* Ni$_{3}$CuAl$_{4}$ in #47: r2SCAN meta-GGA unit cell volume (Z = 1) 95.84 Å³, volume per atom 11.98 Å³
* La$_{5}$Sn$_{3}$C in #193: r2SCAN meta-GGA unit cell volume 550.3 Å³, number of atoms in the cell 18
* CdPdIn$_{2}$Te$_{4}$ in #121: r2SCAN+rVV10 unit cell volume (Z = 2) 529.8 Å³
* Sc$_{2}$S in #186: WC unit cell volume 120.3 Å³, number of formula units Z 2
* CdTe in #166: HSE06+D3(BJ) unit cell volume (hexagonal axes, 12 atoms) 366.9 Å³
* Ti$_{4}$Pt$_{4}$Si$_{3}$Ge in #215: PET-OMAD-S (machine-learned potential) unit cell volume 201.2 Å³, number of formula units Z 1
* In3Sb2As in I-4m2: GGA-PBEsol unit cell volume (12 atoms) 389.1 Å³, volume per atom 32.42 Å³
* BaCu$_{3}$Sb$_{2}$ in #12: r2SCAN meta-GGA unit cell volume (24 atoms) 538.1 Å³
* Ti$_{3}$MoSi$_{4}$C$_{8}$ in #160: PET-OMat-S (machine-learned potential) unit cell volume (hexagonal axes, Z = 3) 568.0 Å³
* AuAlS$_{2}$ in #72: PET-OMat-S+D3(BJ) (machine-learned potential) unit cell volume (16 atoms) 333.6 Å³
* BaW$_{2}$O$_{6}$ in #12: OFR2 unit cell volume (18 atoms) 269.4 Å³
* W$_{4}$Rh in #139: r2SCAN+SOC unit cell volume (10 atoms) 156.3 Å³
* Pb2Bi2Te5 in P-3m1: r2SCAN meta-GGA unit cell volume 329.5 Å³, number of atoms in the cell 9
* WNb$_{2}$Ge$_{2}$Si$_{4}$ in #12: MACE-MPA-0 (machine-learned potential) unit cell volume (Z = 2) 266.8 Å³
* NaNp$_{2}$Cl$_{8}$ in #2: r2SCAN+rVV10 unit cell volume (11 atoms) 305.4 Å³
* In$_{2}$SbAs in #115: PBE+D3 unit cell volume (4 atoms) 128.6 Å³